First-principles data

WFeNi2 [I-4m2]
functional: r2SCAN
W-projected spin moment magnitude from a calculation with spin-orbit coupling: 0.47 μ_B
Fe-projected spin moment magnitude from a calculation with spin-orbit coupling: 1.98 μ_B
total spin magnetization with SOC: 1.16 μB per formula unit

Sr2RhIrO6 [C2/m]
functional: r2SCAN
Rh-projected spin moment magnitude from a calculation with spin-orbit coupling: 0.35 μ_B
Ir-projected spin moment magnitude from a calculation with spin-orbit coupling: 0.53 μ_B
total spin magnetization with SOC: 1.92 μB per formula unit

LiPaCl5 [C2/c]
functional: r2SCAN+rVV10
Pa-projected spin moment magnitude from a calculation with spin-orbit coupling: 0.85 μ_B

KCuPuCl6 [P-1]
functional: r2SCAN+U+rVV10
Cu-projected spin moment magnitude from a calculation with spin-orbit coupling: 0.20 μ_B
Pu-projected spin moment magnitude from a calculation with spin-orbit coupling: 3.92 μ_B
total spin magnetization with SOC: 3.85 μB per formula unit